First-principles data

GaAg2BS4 [I-4], substitutional silicon on the gallium site (Si_Ga)
functional: r2SCAN with HSE06 band edges
zero phonon line (hole capture at charge -1): 1.59 eV
relaxation energy (hole capture at charge -1): 0.49 eV
emission peak if radiative (hole capture at charge -1): 1.10 eV
emission width at 300 K (hole capture at charge -1): 0.39 eV

Y3ScO6 [R-3], Y vacancy
functional: r2SCAN with HSE06 band edges
zero phonon line (electron capture at charge -2): 4.15 eV
relaxation energy (electron capture at charge -2): 1.18 eV
mean phonon energy (electron capture at charge -2): 54 meV
lower bound on the Huang Rhys factor (electron capture at charge -2): 21.8
classical barrier to nonradiative capture (electron capture at charge -2): 1.85 eV
emission peak if radiative (electron capture at charge -2): 2.96 eV

strontium indium selenide (SrIn2Se4) [Fddd], indium interstitial (In_i)
functional: r2SCAN+rVV10 with HSE06 band edges
remark: further charges may be stable
zero phonon line (electron capture at charge +3): 2.16 eV
relaxation energy (electron capture at charge +3): 1.02 eV
mean phonon energy (electron capture at charge +3): 14 meV
lower bound on the Huang Rhys factor (electron capture at charge +3): 72.2
classical barrier to nonradiative capture (electron capture at charge +3): 0.32 eV
emission peak if radiative (electron capture at charge +3): 1.14 eV

rubidium lead oxide (Rb2PbO3) [Pnma], missing oxygen atom (v_O), on the 8d position, fractional coordinates 0.01, 0.12, 0.73
functional: r2SCAN with HSE06 band edges
remark: further charges may be stable
zero phonon line (electron capture at charge +2): 1.41 eV
relaxation energy (electron capture at charge +2): 0.73 eV
mean phonon energy (electron capture at charge +2): 35 meV
classical barrier to nonradiative capture (electron capture at charge +2): 0.16 eV
emission peak if radiative (electron capture at charge +2): 0.69 eV
emission width at 300 K (electron capture at charge +2): 0.49 eV